Calculated properties

| Formula | Symmetry | Theory | Remark | Result |
|---|---|---|---|---|
| Cs₂InGaF₆ | R3, rhombohedral | r²SCAN+rVV10 | - | magnetic moment 0.00 μB per formula unit |
| MgMnCu₄Zn₂ | P4/mmm, tetragonal | vdW-DF2 | - | magnetic moment 0.00 μB/formula unit |
| FeRhF₆ | Fm-3m, cubic | DFT (r2SCAN) | - | total spin moment 0.00 μB per formula unit |
| Hf₂CuGe₂ | P4/mbm, tetragonal | DFT (r2SCAN) | - | total spin moment 0.00 μB per formula unit |
| TiBeGe | P4/nmm | r²SCAN+rVV10 | - | total spin moment 0.00 μB/formula unit |
| C₁₄H₁₂Cl₂CuN₄S₂ | P2₁, monoclinic | r²SCAN+rVV10 | - | total magnetic moment 0.00 μB per formula unit |
| LaBi7Sc8O24 | R3 | DFT (r2SCAN) | - | magnetic moment 0.00 μB/formula unit |
| MgZn2-type ScFe₂ | - | revPBE | - | net magnetisation 2.9 μB per formula unit |
| Ag2Re3Se6 | C2/c | DFT (r2SCAN) | - | net magnetic moment 0.00 μB per formula unit |
| Al₂Te₃ | P6₁, hexagonal | DFT (r2SCAN) | - | magnetic moment per formula unit 0.00 μB |
| BaSrTeSe | R3m, rhombohedral | HSE06+D3 | - | total magnetic moment 0.00 μB/formula unit |
| BaYCo₄P₄ | P4/mmm, tetragonal | DFT (r2SCAN) | the magnetic order is undecided | net magnetisation 3.04 μB per formula unit |
| Fe₄O₅ | Cmcm, orthorhombic | hybrid DFT (HSE06) | not the ground state; doubtful: the result may owe much to the strain of another method's geometry | net magnetisation 14.00 μB per formula unit |
| Rb₂CuAuCl₆ | C2/m, monoclinic | HSEsol | - | magnetic moment 0.00 μB per formula unit |
| CsSbSe₂ | P-3m1, trigonal | DFT (r2SCAN) | - | magnetic moment per formula unit 0.00 μB |
| Ca₂Au₂O₃ | Cmcm, orthorhombic | DFT (r2SCAN) | - | magnetic moment 0.00 μB/formula unit |
| D022 VPt₃ | - | AM05 | - | total magnetic moment per formula unit 0.49 μB |
| RbKPb₂S₃ | P-1, triclinic | r²SCAN+rVV10 | - | total spin moment per formula unit 0.00 μB |
| TiVFe₂ | P4/mmm, tetragonal | DFT-PBE | another spin order may be lower | net magnetisation 0.80 μB per formula unit |
| Mo2S3 | P21/m | optB88-vdW | - | net magnetisation 0.00 μB per formula unit |
| VZr₂S₆ | P-31m, trigonal | HSE06+D3(BJ) | another spin order may be lower | magnetic moment 1.00 μB per formula unit |
| Ni11Mn3O16 | C2/m | r²SCAN+U | - | magnetic moment 9.0 μB per formula unit |
| FePd₂Cu | I4/mmm, tetragonal | HISS | doubtful: the cells may be in different spin or electronic states, so their differences needn't come from the stated change | net moment 4.16 μB/formula unit |
| LiPt | P-6m2, hexagonal | DFT-PBE | - | magnetic moment 0.00 μB/formula unit |